Calculated properties

With DFT-PBEsol, we obtain for intermetallic Gd₂Co₅IrPt₄ in Immm a mean bond length at the Co site for 8-fold coordination of 2.537 Å.

With hybrid DFT (HSE06), we obtain for the potassium indium uranium bromide K₂InUBr₆ in C2/m a calculated minimum direct band gap of 2.85 eV.

With r²SCAN+rVV10, we obtain for C₁₀H₂₂N₄O₈ in P1 an electron effective mass along [100] of 1.2 m0.

With MS2, we obtain for Mn2Ge in P63/mmc (+1.5% biaxial strain in the (0001) plane) a calculated energy gap of 0.00 eV.

With HSE06, as a correction to r²SCAN+rVV10, we obtain for the (0001) surface of Bi4Te3Se3 in R3m (remark: from the mean of two unlike faces) a surface ionization energy (HSE06) of 4.93 eV and a surface hybrid-functional (HSE06) electron affinity at the most stable facet of 4.54 eV.

With r²SCAN with HSE06 band edges, we obtain for Ce on Sr's site in Sr3InRhO6 in R-3c (in the growth that favours it most) (remark: further charges may be stable) a formation energy for EF in the middle of the band gap of 1.76 eV.

With r²SCAN+rVV10 shifted to the HSE06 gap, we obtain for the thallium promethium actinium sulfide Tl₃PmAc₂S₆ in C2/m an index of refraction along a at a wavelength of 589 nm of 2.68, an index of refraction for b-polarized light (589 nm) of 2.68 and an index of refraction at 589 nm for light polarized perpendicular to the ab-plane of 2.69.

Calculations on the lanthanum aluminum vanadium selenide La₃AlVSe₇ in P6₃ with r²SCAN+rVV10 yield an E_hull of 0.0 meV per atom, a cohesive energy Ec of 5.27 eV per atom and a mass density of 5.69 g cm⁻³.